Computed values

| compound | space group | case | theory | remark | result |
|---|---|---|---|---|---|
| RbGeIO6 | P312, trigonal | conduction electrons | r²SCAN+SOC | - | S at carrier concentration 1e+18 cm⁻³ and T = 300 K -443 μV K⁻¹; S at carrier concentration 1e+19 cm⁻³ and T = 300 K -250 μV K⁻¹; S at carrier concentration 1e+20 cm⁻³ and T = 300 K -92 μV K⁻¹; S at carrier concentration 1e+21 cm⁻³ and T = 300 K -25 μV K⁻¹ |
| Zn2Mo3O8 | P63mc, hexagonal | hole transport | r²SCAN+U+SOC | The holes are so heavy that they may hop rather than move in bands, which the calculation assumes | S at carrier concentration 1e+18 cm⁻³ and T = 300 K 780 μV K⁻¹; S at carrier concentration 1e+19 cm⁻³ and T = 300 K 582 μV K⁻¹; S at carrier concentration 1e+20 cm⁻³ and T = 300 K 383 μV K⁻¹; S at carrier concentration 1e+21 cm⁻³ and T = 300 K 184 μV K⁻¹ |
| BaCN2 | R-3c, rhombohedral | hole transport | HSE06+SOC | - | S at carrier concentration 1e+18 cm⁻³ and T = 300 K 694 μV K⁻¹; S at carrier concentration 1e+19 cm⁻³ and T = 300 K 497 μV K⁻¹; S at carrier concentration 1e+20 cm⁻³ and T = 300 K 305 μV K⁻¹; S at carrier concentration 1e+21 cm⁻³ and T = 300 K 129 μV K⁻¹ |
| BaLa2O4 | Cmcm | holes | HSE06+SOC | - | S at carrier concentration 1e+18 cm⁻³ and T = 300 K 727 μV K⁻¹; S at carrier concentration 1e+19 cm⁻³ and T = 300 K 529 μV K⁻¹; S at carrier concentration 1e+20 cm⁻³ and T = 300 K 332 μV K⁻¹; S at carrier concentration 1e+21 cm⁻³ and T = 300 K 145 μV K⁻¹ |
| K2PdAs2 | Cmcm | holes | HSE06+SOC | - | S at carrier concentration 1e+18 cm⁻³ and T = 300 K 675 μV K⁻¹; S at carrier concentration 1e+19 cm⁻³ and T = 300 K 477 μV K⁻¹; S at carrier concentration 1e+20 cm⁻³ and T = 300 K 280 μV K⁻¹; S at carrier concentration 1e+21 cm⁻³ and T = 300 K 91 μV K⁻¹ |
| TlBiS2 | R-3m, rhombohedral | conduction electrons | HSE06+SOC | - | S at carrier concentration 1e+18 cm⁻³ and T = 300 K -232 μV K⁻¹; S at carrier concentration 1e+19 cm⁻³ and T = 300 K -94 μV K⁻¹; S at carrier concentration 1e+20 cm⁻³ and T = 300 K -63 μV K⁻¹ |
| InGaSb2 | I-42d | electrons | HSE06+SOC | - | S at carrier concentration 1e+18 cm⁻³ and T = 300 K -90 μV K⁻¹; S at carrier concentration 1e+19 cm⁻³ and T = 300 K -49 μV K⁻¹ |
| InF2 | C2/c | electrons | HSE06+SOC | - | S at carrier concentration 1e+18 cm⁻³ and T = 300 K -410 μV K⁻¹; S at carrier concentration 1e+19 cm⁻³ and T = 300 K -219 μV K⁻¹; S at carrier concentration 1e+20 cm⁻³ and T = 300 K -72 μV K⁻¹ |
| Sr5Sn3 | I4/mcm, tetragonal | conduction electrons | HSE06+SOC | - | S at carrier concentration 1e+18 cm⁻³ and T = 300 K -8 μV K⁻¹; S at carrier concentration 1e+19 cm⁻³ and T = 300 K -16 μV K⁻¹; S at carrier concentration 1e+20 cm⁻³ and T = 300 K -49 μV K⁻¹; S at carrier concentration 1e+21 cm⁻³ and T = 300 K -26 μV K⁻¹ |
| CaSn4Se5 | Immm | electrons | HSE06+SOC | - | S at carrier concentration 1e+18 cm⁻³ and T = 300 K -374 μV K⁻¹; S at carrier concentration 1e+19 cm⁻³ and T = 300 K -203 μV K⁻¹; S at carrier concentration 1e+20 cm⁻³ and T = 300 K -86 μV K⁻¹; S at carrier concentration 1e+21 cm⁻³ and T = 300 K -32 μV K⁻¹ |
| SnS2 | Fd-3m, cubic | conduction electrons | r²SCAN+SOC | - | S at carrier concentration 1e+18 cm⁻³ and T = 300 K -488 μV K⁻¹; S at carrier concentration 1e+19 cm⁻³ and T = 300 K -293 μV K⁻¹; S at carrier concentration 1e+20 cm⁻³ and T = 300 K -119 μV K⁻¹; S at carrier concentration 1e+21 cm⁻³ and T = 300 K -29 μV K⁻¹ |
| LiY3Si2O8F2 | C2/c, monoclinic | hole transport | r²SCAN+SOC | The holes are so heavy that they may hop rather than move in bands, which the calculation assumes | S at carrier concentration 1e+18 cm⁻³ and T = 300 K 718 μV K⁻¹; S at carrier concentration 1e+19 cm⁻³ and T = 300 K 520 μV K⁻¹; S at carrier concentration 1e+20 cm⁻³ and T = 300 K 322 μV K⁻¹ |
| Sc3GaO6 | R-3, rhombohedral | conduction electrons | r²SCAN+SOC | - | S at carrier concentration 1e+18 cm⁻³ and T = 300 K -726 μV K⁻¹; S at carrier concentration 1e+19 cm⁻³ and T = 300 K -528 μV K⁻¹; S at carrier concentration 1e+20 cm⁻³ and T = 300 K -331 μV K⁻¹; S at carrier concentration 1e+21 cm⁻³ and T = 300 K -144 μV K⁻¹ |
| CaBi2Se4 | R-3m, rhombohedral | conduction electrons | r²SCAN+SOC | The undoped crystal's own electrons and holes change the coefficient by 10 μV/K or more up to 10¹⁸ per cm³ at 600 K and up to 10¹⁹ at 900 K, and the second set's often at heavier doping and lower temperature too. Those values hang on the gap, and on giving electrons and holes the same relaxation time. r2SCAN usually makes a gap too narrow. HSE06 gives these bands a gap of 0.58 eV | S at carrier concentration 1e+18 cm⁻³ and T = 300 K -300 μV K⁻¹; S at carrier concentration 1e+19 cm⁻³ and T = 300 K -131 μV K⁻¹; S at carrier concentration 1e+20 cm⁻³ and T = 300 K -41 μV K⁻¹ |
| Mg2Cd2TeSe3 | C2, monoclinic | conduction electrons | HSE06+SOC | - | S at carrier concentration 1e+18 cm⁻³ and T = 300 K -269 μV K⁻¹; S at carrier concentration 1e+19 cm⁻³ and T = 300 K -104 μV K⁻¹; S at carrier concentration 1e+20 cm⁻³ and T = 300 K -27 μV K⁻¹ |
| Cd2OTe | I-42d | electrons | r²SCAN+SOC | The undoped crystal's own electrons and holes change the coefficient by 10 μV/K or more up to 10¹⁸ per cm³ at 300 K, up to 10¹⁹ at 600 K and up to 10¹⁹ at 900 K, and the second set's often at heavier doping and lower temperature too. Those values hang on the gap, and on giving electrons and holes the same relaxation time. r2SCAN usually makes a gap too narrow. HSE06 gives these bands a gap of 0.41 eV | S at carrier concentration 1e+18 cm⁻³ and T = 300 K -77 μV K⁻¹; S at carrier concentration 1e+19 cm⁻³ and T = 300 K -48 μV K⁻¹ |
| BaLa2PtO5 | P4/mbm, tetragonal | conduction electrons | HSE06+SOC | - | S at carrier concentration 1e+18 cm⁻³ and T = 300 K -500 μV K⁻¹; S at carrier concentration 1e+19 cm⁻³ and T = 300 K -304 μV K⁻¹; S at carrier concentration 1e+20 cm⁻³ and T = 300 K -129 μV K⁻¹; S at carrier concentration 1e+21 cm⁻³ and T = 300 K -38 μV K⁻¹ |
| Mg3NF3 | Pm-3m, cubic | hole transport | r²SCAN+SOC | - | S at carrier concentration 1e+18 cm⁻³ and T = 300 K 675 μV K⁻¹; S at carrier concentration 1e+19 cm⁻³ and T = 300 K 477 μV K⁻¹; S at carrier concentration 1e+20 cm⁻³ and T = 300 K 283 μV K⁻¹; S at carrier concentration 1e+21 cm⁻³ and T = 300 K 115 μV K⁻¹ |
| BaCu2P4 | Fddd, orthorhombic | hole transport | HSE06+SOC | - | S at carrier concentration 1e+18 cm⁻³ and T = 300 K 0 μV K⁻¹; S at carrier concentration 1e+19 cm⁻³ and T = 300 K 1 μV K⁻¹; S at carrier concentration 1e+20 cm⁻³ and T = 300 K 16 μV K⁻¹; S at carrier concentration 1e+21 cm⁻³ and T = 300 K 34 μV K⁻¹ |
| K2Cd(N3)4 | C2/m, monoclinic | hole transport | HSE06+SOC | - | S at carrier concentration 1e+18 cm⁻³ and T = 300 K 695 μV K⁻¹; S at carrier concentration 1e+19 cm⁻³ and T = 300 K 497 μV K⁻¹; S at carrier concentration 1e+20 cm⁻³ and T = 300 K 301 μV K⁻¹; S at carrier concentration 1e+21 cm⁻³ and T = 300 K 123 μV K⁻¹ |
| AgCuCdGeSe4 | I-4, tetragonal | hole transport | HSE06+SOC | - | S at carrier concentration 1e+18 cm⁻³ and T = 300 K 480 μV K⁻¹; S at carrier concentration 1e+19 cm⁻³ and T = 300 K 291 μV K⁻¹; S at carrier concentration 1e+20 cm⁻³ and T = 300 K 135 μV K⁻¹; S at carrier concentration 1e+21 cm⁻³ and T = 300 K 55 μV K⁻¹ |
| α-Na2UO4 | - | hole transport | HSE06+SOC | - | S at carrier concentration 1e+18 cm⁻³ and T = 300 K 649 μV K⁻¹; S at carrier concentration 1e+19 cm⁻³ and T = 300 K 451 μV K⁻¹; S at carrier concentration 1e+20 cm⁻³ and T = 300 K 257 μV K⁻¹; S at carrier concentration 1e+21 cm⁻³ and T = 300 K 90 μV K⁻¹ |
| cubic spinel CdIn2O4 | - | hole transport | HSE06+SOC | - | S at carrier concentration 1e+18 cm⁻³ and T = 300 K 845 μV K⁻¹; S at carrier concentration 1e+19 cm⁻³ and T = 300 K 647 μV K⁻¹; S at carrier concentration 1e+20 cm⁻³ and T = 300 K 448 μV K⁻¹; S at carrier concentration 1e+21 cm⁻³ and T = 300 K 247 μV K⁻¹ |
| insizwaite (PtBi2) | - | conduction electrons | HSE06+SOC | - | S at carrier concentration 1e+18 cm⁻³ and T = 300 K 7 μV K⁻¹; S at carrier concentration 1e+19 cm⁻³ and T = 300 K 7 μV K⁻¹; S at carrier concentration 1e+20 cm⁻³ and T = 300 K 5 μV K⁻¹; S at carrier concentration 1e+21 cm⁻³ and T = 300 K -14 μV K⁻¹ |